Calculated properties

Calculations on scheelite-type cerium(IV) germanate with SevenNet-0 (machine-learned potential) yield a unit-cell volume of 298.2 Å³, a number of formula units Z of 4 and a volume per atom of 12.42 Å³. With GGA-PBEsol, we obtain for orthorhombic Ca-Al-In compound Ca2Al2In (Immm) a unit cell volume (Z = 2) of 252.6 Å³ and a volume per atom of 25.26 Å³. With MACE-MPA-0 (machine-learned potential), we obtain for hexagonal gallium phosphide (GaP) (P63/mmc) a cell volume V of 68.29 Å³ and a number of formula units Z of 2. With GGA-PBE, we obtain for hexagonal DyIrSb (dysprosium iridium antimonide) (P-62m) a cell volume of 192.3 Å³ and a number of atoms in the cell of 9. With SevenNet-l3i5 (machine-learned potential), we obtain for cubic Rh-Ni-Al compound RhNiAl2 (Fm-3m) a volume of the unit cell (16 atoms) of 207.0 Å³. With r²SCAN+rVV10, we obtain for ruarsite (RuAsS) (P21/c) a unit cell volume (12 atoms) of 193.3 Å³ and a volume per atom of 16.11 Å³. Calculations on trigonal In3Al3PSb5 (P3m1) with MACE-MPA-0 (machine-learned potential) yield a unit cell volume of 375.2 Å³ and a number of formula units Z of 1. Calculations on orthorhombic SnGeSiN4 (I212121) with GGA-PBEsol yield a conventional cell volume of 329.8 Å³ and a number of formula units Z of 4. Calculations on bcc Fe (Im-3m) with rSCAN yield a conventional cell volume of 23.43 Å³, a number of atoms in the cell of 2 and a volume per atom of 11.72 Å³. Calculations on trigonal VZrCN (P3m1) with SevenNet-l3i5 (machine-learned potential) yield a unit cell volume of 44.49 Å³ and a number of atoms in the cell of 4. Calculations on L12 Pt3Zn (Pm-3m) with GGA-PBE yield a cell volume of 60.61 Å³, a number of atoms in the cell of 4 and a volume per atom of 15.15 Å³. With PBE+D3(BJ), we obtain for trigonal Sn3TeSe5 (P3m1) a cell volume (Z = 1) of 236.7 Å³. With r²SCAN, we obtain for cubic TiGe (titanium germanide) (F-43m) a conventional cell volume (8 atoms) of 197.7 Å³. Calculations on monoclinic Cs3VCl6 (cesium vanadium chloride) (P21/c) with GGA-PBE yield a cell volume V (Z = 2) of 721.6 Å³. Calculations on orthorhombic TiCo6Si5 (titanium cobalt silicide) (Cmmm) with r²SCAN yield a unit cell volume of 261.7 Å³ and a number of formula units Z of 2. With r²SCAN+rVV10, we obtain for KTlZrS3 (P21/m) a conventional cell volume (12 atoms) of 300.5 Å³ and a volume per atom of 25.04 Å³. Calculations on rhombohedral SbGaS3 (R3m) with r²SCAN+D3(BJ) yield a unit-cell volume (hexagonal axes) of 319.6 Å³ and a number of atoms in the cell of 15. Calculations on cubic K2TeCl6 (Fm-3m) with GGA-PBEsol yield a volume of the conventional unit cell (Z = 4) of 1024 Å³. Calculations on monoclinic ordered AgInSe0.5S1.5 (C2) with SevenNet-0+D3(BJ) (machine-learned potential) yield a unit cell volume of 402.0 Å³ and a number of atoms in the cell of 16. Calculations on tetragonal dichromium nitride (Cr2N) (I41/amd) with GGA-PBEsol yield a conventional cell volume (Z = 4) of 111.1 Å³. Calculations on orthorhombic Ni-Cu-Al compound NiCuAl (Cmcm) with AM05 yield a unit cell volume (Z = 4) of 139.6 Å³. With PBE+U, we obtain for orthorhombic La3CrO6 (lanthanum chromium oxide) (Cmc21) a cell volume V (40 atoms) of 648.0 Å³. With optPBE-vdW, we obtain for orthorhombic BeCdZn3Se5 (beryllium cadmium zinc selenide) (Imm2) a volume of the conventional unit cell of 473.6 Å³, a number of formula units Z of 2 and a volume per atom of 23.68 Å³. Calculations on trigonal YC6Te (P3m1) with r²SCAN+rVV10 yield a volume of the unit cell (8 atoms) of 118.2 Å³ and a volume per atom of 14.78 Å³.